Crystal  Space group  Case  Method  Remark  Magnetic moment [μB/atom]  lab value
ScTi₂TaC₄  R3̄m  -  r2SCAN  -  0.0  -
Y₁₂Bi₃RhSe₈  C2/m  -  r2SCAN  -  0.0  -
Sr2YAgCu2O7  Ima2  -  r2SCAN  -  0.0  -
lead(II) oxide  Cmcm  -  r2SCAN  -  0.0  -
La₃Te₄  I4̄3d  -  r2SCAN  -  0.0  -
Ag2ZnSiO4  C2221  -  r2SCAN  -  0.0  -
Er₅Rh₂O₁₂  C2/m  -  r2SCAN  4f moments left out; the magnetic order is undecided  0.2  -
Bi2V3(PO4)6  P1  -  r2SCAN+U  -  0.1  -
yttrium orthoferrite  R3̄c  -  HSE06  -  1.0  -
KEu₂Cd₂Sb₃  Pnma  -  r2SCAN+rVV10  -  1.7  -
KTi₂₂N₂₂  P4/mmm  -  r2SCAN  -  0.0  -
Pt2Ni3  I4/mmm  (110) surface, 5.7 Å film  r2SCAN+rVV10  -  0.7  -
NbSI₂  P1  -  r2SCAN+rVV10  -  0.0  -
Rb₂MnFeC₆N₆  Fm3̄m  +1% [111] uniaxial strain, lateral dimensions fixed  HSE06  -  0.1  -
BaLa₂PdO₅  P4/mbm  -  r2SCAN  -  0.0  -
NaMgBO₃  C2/m  -  r2SCAN+rVV10  -  0.0  -
MgV₂Rh₃  P4/mmm  -  r2SCAN  -  0.0  -
CdAlBiTe  R3m  -  r2SCAN  -  0.0  -
SrPb₃Cu₈O₈  P1̄  -  r2SCAN+U  -  0.0  -
Hf₄Co₂In₃Ga₂  P2/m  -  r2SCAN  -  0.0  -
CdI2-type vanadium diiodide  -  -  r2SCAN+U+rVV10  -  0.0  -
nickel  -  -1.5% [111] uniaxial strain  PBEsol  -  0.6  unstrained Ni (fcc, Fm-3m): saturation moment per atom 0.61 μB (0 K)
CsRbNiO₂  Cmcm  -  PBEsol  -  0.4  -
BiRuO₄  P2₁/c  -  r2SCAN+U  -  0.0  -